Simulation summary

r²SCAN run on Rb2LiPO4 in F-43m finished: volume of the unit cell = 486.4 Å³, number of atoms in the cell = 32
r²SCAN run on In5P2As3 in I-4m2 finished: volume of the unit cell = 547.4 Å³, number of formula units Z = 2
PBEsol run on C14 TaCo2 finished: volume of the unit cell = 147.2 Å³, number of atoms in the cell = 12, volume per atom = 12.27 Å³
PET-OMat-S (machine-learned potential) run on MoGa4 in Immm finished: volume of the unit cell = 176.0 Å³, number of formula units Z = 2
PBEsol run on InGa3Al2N6 in R3 finished: volume of the unit cell (hexagonal axes, Z = 3) = 419.5 Å³, volume per atom = 11.65 Å³
r2SCAN+U run on MnScThO5 in Pbam finished: volume of the unit cell = 401.9 Å³, number of atoms in the cell = 32
r²SCAN run on Li2BaPb3 in P6/mmm finished: volume of the unit cell = 171.1 Å³, number of atoms in the cell = 6, volume per atom = 28.51 Å³
r2SCAN+D3(BJ)-ATM run on Ti2Se3 in R-3c finished: volume of the unit cell (hexagonal axes) = 611.3 Å³, number of atoms in the cell = 30